Calculated properties

[r2SCAN with HSE06's shift] amorphous Si40Ge16Te44 (remark: a learned potential made the glass): refractive index at 1550 nm = 3.765
[r2SCAN+rVV10 with HSE06 band edges] orthorhombic ordered Cd0.25Zn0.75Se (Amm2, No. 38), Li-for-Cd substitution (LiCd), growth conditions giving the lowest defect formation energy: formation energy with Fermi level at valence band top (charge +1) = 1.24 eV, formation energy with Fermi level at valence band top (charge 0) = 0.90 eV, formation energy with Fermi level at valence band top (charge -1) = 0.96 eV
[r2SCAN meta-GGA] EuMgSi (Pnma): shear modulus = 36.8 GPa, Young's modulus = 88.6 GPa, Poisson ratio = 0.21, density = 4.76 g/cm³, hydrostatic bulk modulus = 49.6 GPa, universal anisotropy index = 0.60
[HSE06 hybrid DFT] monoclinic CoHF3 (P2_1/c, No. 14): calculated least direct gap = 5.08 eV
[r2SCAN meta-GGA] tetragonal Ca2YAg3 (P4/mmm, No. 123): unscreened plasma energy of free electrons = 4.86 eV, least unscreened plasma energy over polarisations = 4.02 eV, lowest plasmon = 10.28 eV, plasmonic quality −ε1/ε2 at 633 nm = 0.69, sunlight absorbed by an opaque piece = 33 %, daylight through a 10 nm film = 52 %
[r2SCAN meta-GGA] hexagonal MnPdGe (P-62m, No. 189) (remark: without LO-TO splitting): top optical phonon = 241 cm⁻¹
[DD-RSH-CAM] trigonal Ra2SrSe3 (P-3m1, No. 164), Li-for-Sr substitution (LiSr): transition level above valence band (+3/+2) = 0.81 eV, transition level below conduction band (+3/+2) = 2.80 eV, transition level above valence band (+2/-1) = 0.85 eV, transition level below conduction band (+2/-1) = 2.75 eV
[r2SCAN meta-GGA] monoclinic Y2Pd3Al9 (C2/c, No. 15): bulk modulus = 112 GPa